First-principles data

| compound | theory | remark | hole barrier height [eV] |
|---|---|---|---|
| TiSe2/1L PbI2 contact | r2SCAN+rVV10 with HSE06 band edges | this method failed a lab check: a barrier's change between two contacts, against spectra | 1.364 |
| film of Ta3Pb on Al2O3 | r2SCAN with HSE06 band edges | a learned potential made the glass; doubtful | 4.061 |